Task: estimate the rev-vdW-DF2 result for rutile-type ZrO2 (space group P42/mnm).
Answer: total magnetic moment 0.00 μB per formula unit

Q: What does LAK give for La2FeTe (space group R-3m)?
A: The total magnetic moment is 0.16 μB per formula unit.

Task: estimate the hybrid DFT (HSE06) result for Sr6SnO8 (space group Fm-3m).
Answer: total magnetic moment 0.00 μB per formula unit

Task: estimate the PBE0 result for MgAl2GeN4 (space group I-42m).
Answer: total magnetic moment 0.00 μB per formula unit

Q: What does r2SCAN+U+rVV10 give for TiBr2F (space group Immm)?
A: The total magnetic moment is 0.00 μB per formula unit.

Task: estimate the PBE+U result for EuZnF4 (space group Cmcm) (remark: another spin order may be lower).
Answer: total magnetic moment 7.00 μB per formula unit

Task: estimate the PBEsol+SOC result for CoWMo6 (space group C2/m) (remark: not the ground state).
Answer: total magnetic moment 1.85 μB per formula unit

Task: estimate the hybrid DFT (HSE06) result for Al3BS6 (space group P1).
Answer: total magnetic moment 0.00 μB per formula unit

Q: What does r2SCAN+rVV10 give for Cu2InAlTe4 (space group I-42m)?
A: The total magnetic moment is 0.00 μB per formula unit.

Task: estimate the SOGGA result for Mn2Co5 (space group C2/m) (remark: another spin order may be lower).
Answer: total magnetic moment 7.79 μB per formula unit

Task: estimate the r2SCAN+rVV10 result for AgZnInSe3 (space group Cm).
Answer: total magnetic moment 0.00 μB per formula unit

Q: What does DFT (r2SCAN) give for ThNiSb (space group P-62m) (remark: the magnetic order is undecided)?
A: The total magnetic moment is 0.28 μB per formula unit.

Task: estimate the PBEsol+SOC result for Yb2GdIn3 (space group P-3m1) (remark: 4f moments left out; another spin order may be lower).
Answer: total magnetic moment 7.02 μB per formula unit

Task: estimate the DFT (LDA) result for MnOs2Al3 (space group Cmmm).
Answer: total magnetic moment 0.00 μB per formula unit

Task: estimate the r2SCAN+SOC result for Mn3Al5 (space group P4/mmm) (remark: other calculations of this phase find no net moment).
Answer: total magnetic moment 7.11 μB per formula unit

Task: estimate the DFT (r2SCAN) result for NaLa2(CO3)3F (space group P-6m2).
Answer: total magnetic moment 0.00 μB per formula unit

Task: estimate the r2SCAN+rVV10 result for Ba3SrNb2O9 (space group P63/mmc).
Answer: total magnetic moment 0.00 μB per formula unit

Task: estimate the DFT (r2SCAN) result for KBa2RuNb2O9 (space group P-3m1).
Answer: total magnetic moment 1.00 μB per formula unit

Q: What does DFT (r2SCAN) give for Fe6Co (space group I4/mmm)?
A: The total magnetic moment is 17.73 μB per formula unit.

Q: What does MS-B86bl give for SrMnRhAs2 (space group F222)?
A: The total magnetic moment is 0.00 μB per formula unit.

Task: estimate the DFT-PBE result for ScCr6AlGe5 (space group P-6m2).
Answer: total magnetic moment 0.00 μB per formula unit

Q: What does DFT (r2SCAN) give for SmAgSi (space group P-62m) (remark: 4f moments left out)?
A: The total magnetic moment is 0.00 μB per formula unit.

Task: estimate the DFT (r2SCAN) result for Tb2O3 (space group C2/m) (remark: 4f moments left out).
Answer: total magnetic moment 0.00 μB per formula unit

Task: estimate the r2SCAN+rVV10 result for CuC10N2H8I2Cl2 (space group P-1).
Answer: total magnetic moment 0.00 μB per formula unit